DFT results

hybrid DFT (HSE06) run on amorphous Al2HfO5, Lu incorporated on the Hf site (remark: this method failed its lab check; a learned potential made the glass) finished: standard deviation over sites of the 0/-1 transition level above the valence band edge = 0.28 eV
hybrid DFT (HSE06) run on amorphous SiN1.333, As incorporated on the N site (remark: this method failed its lab check in oxides; a learned potential made the glass; the carrier often lies away from the defect) finished: standard deviation over sites of the 0/-1 transition level above the valence band edge = 0.52 eV
hybrid DFT (HSE06) run on amorphous Al2O3, interstitial Pt (remark: this method failed its lab check; a learned potential made the glass) finished: standard deviation over sites of the +3/+2 transition level above the valence band edge = 0.39 eV, standard deviation over sites of the +2/+1 transition level above the valence band edge = 0.35 eV, standard deviation over sites of the +1/0 transition level above the valence band edge = 0.18 eV, standard deviation over sites of the 0/-1 transition level above the valence band edge = 0.51 eV, standard deviation over sites of the +2/0 transition level above the valence band edge = 0.13 eV
hybrid DFT (HSE06) run on amorphous TeO2, Al incorporated on the Te site (remark: this method failed its lab check; a learned potential made the glass; the carrier often lies away from the defect) finished: standard deviation over sites of the 0/-1 transition level above the valence band edge = 0.28 eV